Calculated properties

compound & symmetry & functional & colour CIELAB (L*) & colour CIELAB (a*) & colour CIELAB (b*) & colour CIELAB (C*) \\
\hline
La-Ta-Ru compound LaTa$_{2}$Ru$_{3}$ & P4/mmm & r2SCAN & 79 & 2 & 1 & 2 \\